Na2OsCl6 (R-3) by rVV10 -> cell volume V (hexagonal axes) 632.3 Å³, number of formula units Z 3
Fe1 Hf1 Nb2 O8 (P2, #3) by PBE+U -> cell volume V (Z = 1) 145.8 Å³
As2 Cd1 (I4122, #98) by r2SCAN+D4 -> cell volume V (12 atoms) 299.8 Å³
HfP (Fm-3m) by DFT (r2SCAN) -> cell volume V (8 atoms) 142.6 Å³, volume per atom 17.83 Å³